DFT results

formula & space group & method & average distance from Cs to its 9 nearest neighbors [Å] & average distance from Rb to its 9 nearest neighbors [Å] \\
\hline
CsRb$_{3}$Pb$_{4}$Br$_{12}$ & Pm, monoclinic & r2SCAN & 3.758 & 3.661 \\